DFT results

Q: What does rev-vdW-DF2 give for LiBrO3·H2O [P1, triclinic]?
A: The unit cell volume is 91.52 Å³ and the number of atoms in the cell is 8.